Simulation summary

Crystal; Symmetry; Theory; Result
Ba3 O5 Zr1; P4/mmm; r2SCAN; unit cell volume (Z = 1) 163.5 Å³
Al5 Co1 Ni1 Ta1; Pmm2; r2SCAN+rVV10; unit cell volume (Z = 1) 109.8 Å³
γ-CuBr; F-43m; PBE+D3; "unit cell volume 182.4 Å³; number of formula units Z 4; volume per atom 22.80 Å³"
Ca3 O6 W1; R-3; CHGNet 0.3.0 (machine-learned potential); "unit cell volume (hexagonal axes, 60 atoms) 866.0 Å³; volume per atom 14.43 Å³"
CsCl-type CoSi; -; PBEsol; "unit cell volume 20.78 Å³; number of formula units Z 1; volume per atom 10.39 Å³"
Mg2SnO4; Pbam; PBEsol; "unit cell volume (Z = 2) 156.2 Å³; volume per atom 11.16 Å³"
Al1 B1 Se4 Zn1; I-4; PBEsol; "unit cell volume 300.8 Å³; number of atoms in the cell 14"
AgBiTe2; P3221; HSEsol; "unit cell volume 341.5 Å³; number of atoms in the cell 12"